Calculated properties

| compound | system | functional | remark | result |
|---|---|---|---|---|
| CuAu-I ordered InGaAs2 | gallium–arsenic divacancy (Vac_Ga–Vac_As), compositionally ordered alloy | HSE06 | shallow levels aren't counted | highest thermodynamically stable charge state 0 e; lowest stable charge state q_min -2 e |
| alpha-alumina | native O interstitial | HSE06 | the host may rearrange around O_i(+2); shallow levels aren't counted | highest thermodynamically stable charge state 2 e |
| 4H-silicon carbide | F-Sc pair (F_i–Sc_Si) | HSE06 | shallow levels aren't counted | highest thermodynamically stable charge state 1 e; lowest stable charge state q_min -2 e |
| monoclinic hafnium oxide | vacancy-Sc pair (Vac_O–Sc_Hf) | HSE06 | shallow levels aren't counted | highest thermodynamically stable charge state 2 e; lowest stable charge state q_min -2 e |